Calculated properties

* GeSn3 [P2/c, #13], temperature: 300, bands: hse06, doping: 20: Boltzmann transport with scattering in proportion to the density of states (r2SCAN's bands fitted to HSE06's, with spin-orbit coupling) Seebeck coefficient at 300 K and a hole concentration of 10²⁰ cm⁻³ (scattering rate proportional to the DOS) -19 μV/K